Calculated properties

Q: What does hybrid DFT (HSE06) give for TaIrCu₄ (space group F4̄3m, cubic)?
A: The volume of the conventional unit cell is 304.2 Å³ and the number of formula units Z is 4.